First-principles data

DFT (r2SCAN) gives magnesium ruthenium iridium germanide (Mg$_4$RuIrGe$_2$) in P-6m2 an electron phonon coupling lambda of 0.58, a three lowest branches share of lambda of 43 %, a superconducting temperature of 1.9 K, a superconducting temperature anisotropic of 3.4 K, a superconducting temperature by McMillan's formula of 2.1 K and a superconducting temperature by Allen and Dynes formula of 2.2 K. DFT (r2SCAN) gives Sc$_3$Ge$_2$S in Immm an electron phonon coupling lambda of 0.33, a three lowest branches share of lambda of 32 %, a superconducting temperature of 0.00 K, a superconducting temperature anisotropic of 0.00 K, a Sommerfeld coefficient with phonon enhancement of 7.5 mJ/(K² mol of formula units) and a states of both spins at Fermi level of 0.40 per eV per atom. DFT (r2SCAN) predicts that HfCuSiAs in P4/nmm has an electron phonon coupling lambda of 0.19, a three lowest branches share of lambda of 11 %, a superconducting temperature of 0.00 K, a superconducting temperature anisotropic of 0.00 K, a Sommerfeld coefficient with phonon enhancement of 1.6 mJ/(K² mol of formula units) and a states of both spins at Fermi level of 0.15 per eV per atom. DFT (r2SCAN) gives the Ba-Bi compound Ba$_4$Bi$_3$ in I-43d an electron phonon coupling lambda of 0.43, a three lowest branches share of lambda of 17 %, a superconducting temperature of 0.19 K, a superconducting temperature anisotropic of 0.20 K, a superconducting temperature by McMillan's formula of 0.22 K and a superconducting temperature by Allen and Dynes formula of 0.22 K. DFT (r2SCAN) predicts that ZrTa2N in P4/nmm has an electron phonon coupling lambda of 0.56, a three lowest branches share of lambda of 31 %, a superconducting temperature of 2.0 K, a superconducting temperature anisotropic of 2.4 K, a superconducting temperature by McMillan's formula of 2.3 K and a superconducting temperature by Allen and Dynes formula of 2.3 K. DFT (r2SCAN) predicts that Y3Mg3PdCu2 in P-62m has an electron phonon coupling lambda of 0.55, a three lowest branches share of lambda of 29 %, a superconducting temperature of 1.3 K, a superconducting temperature anisotropic of 1.3 K, a superconducting temperature by McMillan's formula of 1.4 K and a superconducting temperature by Allen and Dynes formula of 1.5 K. DFT (r2SCAN) gives Zr3SiC in Cmcm an electron phonon coupling lambda of 0.39, a three lowest branches share of lambda of 18 %, a superconducting temperature of 0.36 K, a superconducting temperature anisotropic of 0.37 K, a superconducting temperature by McMillan's formula of 0.41 K and a superconducting temperature by Allen and Dynes formula of 0.42 K. PBEsol + spin-orbit coupling predicts that the Mg-Pt-Au compound Mg$_3$PtAu$_2$ in P4/mmm has an electron phonon coupling lambda of 0.36, a three lowest branches share of lambda of 48 %, a superconducting temperature of 0.00 K, a superconducting temperature anisotropic of 0.15 K, a Sommerfeld coefficient with phonon enhancement of 6.0 mJ/(K² mol of formula units) and a states of both spins at Fermi level of 0.31 per eV per atom. PBEsol + spin-orbit coupling gives B2 TiOs in Pm-3m an electron phonon coupling lambda of 0.10, a three lowest branches share of lambda of 35 %, a superconducting temperature of 0.00 K, a superconducting temperature anisotropic of 0.00 K, a Sommerfeld coefficient with phonon enhancement of 0.98 mJ/(K² mol of formula units) and a states of both spins at Fermi level of 0.19 per eV per atom. When it is measured, the superconducting temperature is 0.46 K (B2). DFT-PBEsol gives L10 FePd an electron phonon coupling lambda (carriers by spin, minority) of 0.46 and a transport electron phonon coupling (carriers by spin, minority) of 0.50. DFT-PBEsol gives Fe13Si3 in Pm-3m an electron phonon coupling lambda (carriers by spin, minority) of 0.25 and a transport electron phonon coupling (carriers by spin, minority) of 0.28. PBEsol + spin-orbit coupling gives MgTaRuRh in F-43m an electron phonon coupling lambda of 0.04, a three lowest branches share of lambda of 29 %, a superconducting temperature of 0.00 K, a superconducting temperature anisotropic of 0.00 K, a Sommerfeld coefficient with phonon enhancement of 0.91 mJ/(K² mol of formula units) and a states of both spins at Fermi level of 0.09 per eV per atom. DFT (r2SCAN) predicts that MnP-type PdGe has an electron phonon coupling lambda of 0.32, a three lowest branches share of lambda of 28 %, a superconducting temperature of 0.00 K, a superconducting temperature anisotropic of 0.00 K, a Sommerfeld coefficient with phonon enhancement of 1.6 mJ/(K² mol of formula units) and a states of both spins at Fermi level of 0.26 per eV per atom. DFT (r2SCAN) gives lanthanum zinc germanide (LaZn$_3$Ge) in Cmcm an electron phonon coupling lambda of 0.38, a three lowest branches share of lambda of 26 %, a superconducting temperature of 0.14 K, a superconducting temperature anisotropic of 0.15 K, a superconducting temperature by McMillan's formula of 0.17 K and a superconducting temperature by Allen and Dynes formula of 0.17 K. DFT (r2SCAN) gives palladium aluminum silicide (Pd$_5$AlSi) in P4/mmm an electron phonon coupling lambda of 0.27, a three lowest branches share of lambda of 49 %, a superconducting temperature of 0.00 K, a superconducting temperature anisotropic of 0.00 K, a Sommerfeld coefficient with phonon enhancement of 5.4 mJ/(K² mol of formula units) and a states of both spins at Fermi level of 0.25 per eV per atom. DFT (r2SCAN) predicts that dysprosium nickel antimonide (Dy$_5$Ni$_2$Sb) in I4/mcm has an electron phonon coupling lambda of 0.72, a three lowest branches share of lambda of 35 %, a superconducting temperature without 4f moments of 1.8 K, a superconducting temperature anisotropic without 4f moments of 2.0 K, a superconducting temperature by McMillan's formula without 4f moments of 2.1 K and a superconducting temperature by Allen and Dynes formula without 4f moments of 2.2 K. DFT (r2SCAN) gives the Nb-W-Mo compound NbW$_6$Mo in P4/mmm an electron phonon coupling lambda of 0.21, a three lowest branches share of lambda of 14 %, a superconducting temperature of 0.00 K, a superconducting temperature anisotropic of 0.00 K, a Sommerfeld coefficient with phonon enhancement of 8.0 mJ/(K² mol of formula units) and a states of both spins at Fermi level of 0.35 per eV per atom. DFT (r2SCAN) gives barium aluminum germanide (BaAl$_2$Ge$_2$) in I4/mmm an electron phonon coupling lambda of 0.35, a three lowest branches share of lambda of 24 %, a superconducting temperature of 0.00 K, a superconducting temperature anisotropic of 0.10 K, a Sommerfeld coefficient with phonon enhancement of 3.3 mJ/(K² mol of formula units) and a states of both spins at Fermi level of 0.21 per eV per atom. DFT (r2SCAN) predicts that Y5Ge4 in Cmce has an electron phonon coupling lambda of 0.52, a three lowest branches share of lambda of 22 %, a superconducting temperature of 1.0 K, a superconducting temperature anisotropic of 1.3 K, a superconducting temperature by McMillan's formula of 1.2 K and a superconducting temperature by Allen and Dynes formula of 1.2 K. DFT (r2SCAN) predicts that the Ca-Mg-Rh compound CaMg$_2$Rh in Pnma has an electron phonon coupling lambda of 0.25, a three lowest branches share of lambda of 19 %, a superconducting temperature of 0.00 K, a superconducting temperature anisotropic of 0.00 K, a Sommerfeld coefficient with phonon enhancement of 5.7 mJ/(K² mol of formula units) and a states of both spins at Fermi level of 0.49 per eV per atom. DFT (r2SCAN) predicts that Ca2CuAl3 in P63/mmc has an electron phonon coupling lambda of 0.25, a three lowest branches share of lambda of 11 %, a superconducting temperature of 0.00 K, a superconducting temperature anisotropic of 0.00 K, a Sommerfeld coefficient with phonon enhancement of 5.9 mJ/(K² mol of formula units) and a states of both spins at Fermi level of 0.33 per eV per atom. DFT (r2SCAN) predicts that Cu3Au-type TaIr$_3$ has an electron phonon coupling lambda of 0.21, a three lowest branches share of lambda of 18 %, a superconducting temperature of 0.00 K, a superconducting temperature anisotropic of 0.00 K, a Sommerfeld coefficient with phonon enhancement of 3.0 mJ/(K² mol of formula units) and a states of both spins at Fermi level of 0.27 per eV per atom. DFT-PBEsol gives monoclinic Cr$_3$Se$_4$ an electron phonon coupling lambda (carriers by spin, minority) of 0.26 and a transport electron phonon coupling (carriers by spin, minority) of 0.28. PBEsol + spin-orbit coupling predicts that the Ca-Mg-Au compound CaMg$_2$Au in Cmcm has an electron phonon coupling lambda of 0.23, a three lowest branches share of lambda of 25 %, a superconducting temperature of 0.00 K, a superconducting temperature anisotropic of 0.00 K, a Sommerfeld coefficient with phonon enhancement of 5.6 mJ/(K² mol of formula units) and a states of both spins at Fermi level of 0.48 per eV per atom. DFT (r2SCAN) gives the Sr-Pd-Al compound Sr$_2$Pd$_2$Al in Fdd2 an electron phonon coupling lambda of 0.43, a three lowest branches share of lambda of 19 %, a superconducting temperature of 0.34 K, a superconducting temperature anisotropic of 0.35 K, a superconducting temperature by McMillan's formula of 0.40 K and a superconducting temperature by Allen and Dynes formula of 0.41 K. DFT (r2SCAN) predicts that the Y-Ni-In compound Y$_2$NiIn$_8$ in P4/mmm has an electron phonon coupling lambda of 0.37, a three lowest branches share of lambda of 14 %, a superconducting temperature of 0.10 K, a superconducting temperature anisotropic of 0.12 K, a superconducting temperature by McMillan's formula of 0.12 K and a superconducting temperature by Allen and Dynes formula of 0.12 K. DFT (r2SCAN) gives D019 LaAl$_3$ an electron phonon coupling lambda of 0.28, a three lowest branches share of lambda of 17 %, a superconducting temperature of 0.00 K, a superconducting temperature anisotropic of 0.00 K, a Sommerfeld coefficient with phonon enhancement of 4.3 mJ/(K² mol of formula units) and a states of both spins at Fermi level of 0.36 per eV per atom. DFT (r2SCAN) predicts that the La-Mg-Cu compound LaMg$_4$Cu in P-62m has an electron phonon coupling lambda of 0.35, a three lowest branches share of lambda of 21 %, a superconducting temperature of 0.00 K, a superconducting temperature anisotropic of 0.00 K, a Sommerfeld coefficient with phonon enhancement of 12 mJ/(K² mol of formula units) and a states of both spins at Fermi level of 0.62 per eV per atom. DFT (r2SCAN) predicts that Y4Ga6Al7 in Im-3m has an electron phonon coupling lambda of 0.42, a three lowest branches share of lambda of 18 %, a superconducting temperature of 0.42 K, a superconducting temperature anisotropic of 0.41 K, a superconducting temperature by McMillan's formula of 0.51 K and a superconducting temperature by Allen and Dynes formula of 0.52 K. DFT (r2SCAN) predicts that the Sm-Cu-In compound SmCuIn in P-62m has an electron phonon coupling lambda of 0.32, a three lowest branches share of lambda of 30 %, a superconducting temperature without 4f moments of 0.00 K, a superconducting temperature anisotropic without 4f moments of 0.00 K, a Sommerfeld coefficient with phonon enhancement of 4.3 mJ/(K² mol of formula units) and a states of both spins at Fermi level of 0.46 per eV per atom. PBEsol + spin-orbit coupling predicts that Co3SnGe2 in P6/mmm has an electron phonon coupling lambda of 0.25, a three lowest branches share of lambda of 29 %, a superconducting temperature of 0.00 K, a superconducting temperature anisotropic of 0.00 K, a Sommerfeld coefficient with phonon enhancement of 6.2 mJ/(K² mol of formula units) and a states of both spins at Fermi level of 0.35 per eV per atom. DFT (r2SCAN) gives the Co-In compound CoIn$_3$ in P4$_2$/mnm an electron phonon coupling lambda of 0.20, a three lowest branches share of lambda of 14 %, a superconducting temperature of 0.00 K, a superconducting temperature anisotropic of 0.00 K, a Sommerfeld coefficient with phonon enhancement of 2.5 mJ/(K² mol of formula units) and a states of both spins at Fermi level of 0.22 per eV per atom.